First-principles data

| compound | symmetry | functional | result |
|---|---|---|---|
| CsCl-type lithium auride | - | PET-OMat-S (machine-learned potential) | volume of the conventional unit cell (2 atoms) 30.49 Å³ |
| BeZnS2 | Cm | r²SCAN | volume of the conventional unit cell (Z = 2) 135.9 Å³; volume per atom 16.99 Å³ |
| Zr₂NS | R3̄m | SevenNet-0 (machine-learned potential) | volume of the conventional unit cell (hexagonal axes) 184.2 Å³; number of atoms in the cell 12 |
| cubic perovskite MgRbF₃ | Pm3̄m | PBE | volume of the conventional unit cell (Z = 1) 70.41 Å³ |
| TaSi3CGe3 | P3m1 | GFN1-xTB (tight binding) | volume of the conventional unit cell (8 atoms) 153.5 Å³; volume per atom 19.19 Å³ |
| FeGa | Pm3̄m | PBEsol | volume of the conventional unit cell 23.23 Å³; number of formula units Z 1 |
| CuAlOTe | P4/nmm | r²SCAN+rVV10 | volume of the conventional unit cell (8 atoms) 124.7 Å³; volume per atom 15.59 Å³ |
| Fe₃Co | P4/mmm | r²SCAN | volume of the conventional unit cell (4 atoms) 46.00 Å³ |
| Ge₂Sb₂S₅ | P3̄m1 | LDA | volume of the conventional unit cell 191.0 Å³; number of formula units Z 1; volume per atom 21.23 Å³ |
| ScPtBi | F4̄3m | r²SCAN+rVV10 | volume of the conventional unit cell (12 atoms) 270.2 Å³ |
| Sr2Rh | P-3m1 | r²SCAN | volume of the conventional unit cell 114.4 Å³; number of formula units Z 1 |
| La₂IrO₅ | I4/m | PBEsol | volume of the conventional unit cell 460.5 Å³; number of formula units Z 4 |
| ordered Hf₀.₅Zr₁.₅MoSi₂ | Amm2 | r²SCAN | volume of the conventional unit cell 339.8 Å³; number of atoms in the cell 20 |
| Pd₇Cu | Fm3̄m | r²SCAN | volume of the conventional unit cell 465.9 Å³; number of atoms in the cell 32 |
| ordered Ba₀.₅Sr₀.₅Cl₂ | P4/mmm | PBEsol | volume of the conventional unit cell 177.0 Å³; number of atoms in the cell 6 |
| LiGaH | R-3m | PBEsol | volume of the conventional unit cell (hexagonal axes, 18 atoms) 247.9 Å³; volume per atom 13.77 Å³ |